geikielite (MgTiO3) (R-3) by r²SCAN => aa component of the lattice thermal conductivity tensor at 300 K (BTE with r2SCAN force constants) 12.28 W/mK, κ_L along b at 300 K (r2SCAN, phonon BTE) 12.28 W/mK, c-axis κ_lat at 300 K from first-principles Boltzmann transport (r²SCAN) 11.33 W/mK, thermal-conductivity-weighted median phonon mean free path at 300 K from r2SCAN BTE calculations 47.6 nm, directionally averaged lattice thermal conductivity κ_l at 300 K for a monoisotopic composition (Peierls–Boltzmann equation, r2SCAN) 12.10 W/mK, 4-phonon to total scattering rate ratio for heat-carrying modes (phonon BTE, r2SCAN, 300 K) 4.0 %; vs experiment: thermal conductivity = 7.53 W/(m K) (commercial dielectric ceramic grade)
K2UNp2Se6 (#12) by r2SCAN+rVV10 => EFG V_zz (K) -1.11 ×10²¹ V/m², EFG asymmetry (K) 0.05, size of the K NMR quadrupolar coupling C_Q 1.62 MHz, highest-frequency K NQR line 0.810 MHz
K2SrCeF8 (I-4m2) by r²SCAN => F 2p orbital occupancy per atom 5.6, mean energy of the filled fluorine 2p states measured from the valence band edge -1.06 eV
NaInCl2 (#8) by r2SCAN+rVV10 => compression modulus 17 GPa
Fe0.54Co0.24B0.22 glass by r²SCAN (remark: a learned potential made the glass) => harmonic specific heat at 100 K 0.230 J/(g K), harmonic specific heat at 150 K 0.329 J/(g K), harmonic specific heat at 200 K 0.390 J/(g K), harmonic specific heat at 250 K 0.429 J/(g K), harmonic specific heat at 300 K 0.455 J/(g K), harmonic specific heat at 400 K 0.485 J/(g K)
ordered MgSe0.5Te0.5 (#160) by PBEsol (remark: without LO-TO splitting) => ω_max(Γ) 296 cm-1
ordered CaZnS1.5Se0.5 (#6) by PBEsol => computed energy band gap 1.49 eV
GaSe (P-6m2) by r2SCAN+rVV10 => mean Ga Bader volume 17.2 Å^3, mean Se Bader volume 31.8 Å^3
Y2RhAu (Amm2) by r²SCAN => stiffness matrix element C11 129 GPa, stiffness matrix element C12 86.7 GPa, stiffness matrix element C13 89.3 GPa, stiffness matrix element C22 114 GPa, stiffness matrix element C23 63.1 GPa, stiffness matrix element C33 155 GPa
SrCuF5 (C2/c) by r²SCAN => size of the Cu NMR quadrupolar coupling C_Q 44.5 MHz, highest-frequency Cu NQR line 24.9 MHz
VWMo2 (Fm-3m) by r²SCAN => unscreened Drude plasma energy 7.45 eV, lowest plasmon energy 10.86 eV, plasmonic FOM (−Re ε/Im ε) at 633 nm 0.04, solar absorptance of an opaque sample 35 %, luminous transmittance of a 10 nm thick film 17 %, ⟨ε_2^inter⟩ (800–2500 nm) 32
Ca3Ag3Au2 (#189) by r²SCAN => Ag 4d orbital occupancy per atom 9.9, occupied Ag 4d band centre relative to E_F -4.90 eV, Au 5d orbital occupancy per atom 9.8, occupied Au 5d band centre relative to E_F -4.90 eV
RbCeAuTe3 (#63) by r2SCAN+rVV10 => mean Rb Bader volume 28.2 Å^3, mean Ce Bader volume 20.8 Å^3, mean Au Bader volume 26.5 Å^3, mean Te Bader volume 41.9 Å^3
RbGd2CuSeS3 (Cmcm) by r2SCAN shifted to the HSE06 gap => computed absorption onset relative to the band gap 0.55 eV, absorption threshold for vertical transitions at α = 10 μm⁻¹ 3.21 eV, α_dir(589 nm) 0.85 per μm, ideal solar cell efficiency for a 0.5 μm thick absorber with direct absorption only 13.3 %
Y2TaIr3 (#194) by r²SCAN => volume per atom 18.7 A^3/atom
MgNiIn3 (#11) by r²SCAN => elastic shear modulus 23.1 GPa, Young's modulus E 61.9 GPa, ν 0.34, density 6.82 g/cc, bulk modulus −V(∂P/∂V) 63.8 GPa, universal anisotropy 0.95